Calculated properties

crystal & space group & method & result \\
\hline
MgZn2V2O8 & C2/m, no. 12 & hybrid DFT (HSE06) & unit-cell volume 288.2 Å³; number of atoms in the cell 26 \\
NiTaO4 & I-4m2, no. 119 & N12 & unit-cell volume (12 atoms) 136.3 Å³; volume per atom 11.36 Å³ \\
NaScF4 & R-3m & DFT (r2SCAN) & unit-cell volume (hexagonal axes) 216.3 Å³; number of formula units Z 3 \\
GdAsO4 & I41/amd, no. 141 & DFT (r2SCAN) & unit-cell volume (24 atoms) 325.4 Å³ \\
ScTiAu4Al2 & P4/mmm, no. 123 & DFT (r2SCAN) & unit-cell volume 136.0 Å³; number of formula units Z 1 \\
Ta5W4Mo & P4/mmm & DFT (r2SCAN) & unit-cell volume 167.7 Å³; number of atoms in the cell 10 \\
AlBP2 & Pmn21, no. 31 & DFT-PBEsol & unit-cell volume (8 atoms) 124.1 Å³ \\
Ba2YCu3O8 & P4/mmm, no. 123 & DFT (r2SCAN) & unit-cell volume 172.0 Å³; number of formula units Z 1 \\
AcPdTl & Pnma & DFT (r2SCAN) & unit-cell volume (12 atoms) 317.4 Å³ \\
AgCd2InS4 & I-42m, no. 121 & hybrid DFT (HSE06) & unit-cell volume 402.6 Å³; number of atoms in the cell 16 \\
In4Sb3Se & I-42m, no. 121 & hybrid DFT (HSE06) & unit-cell volume 560.3 Å³; number of atoms in the cell 16 \\
Li6Be3(BO3)4 & P-1 & DFT (r2SCAN) & unit-cell volume 426.5 Å³; number of formula units Z 2 \\
Al3InSb4 & Pm-3m, no. 221 & DFT-PBEsol & unit-cell volume 194.6 Å³; number of formula units Z 1 \\
In3P2As & P3m1 & DFT (LDA) & unit-cell volume (6 atoms) 153.4 Å³ \\
In3GaTeSe3 & P3m1, no. 156 & PET-OMAD-S+D3(BJ) (machine-learned potential) & unit-cell volume (8 atoms) 221.1 Å³ \\
Nb3CoMo4 & P4/mmm, no. 123 & MACE-MPA-0 (machine-learned potential) & unit-cell volume 128.3 Å³; number of formula units Z 1 \\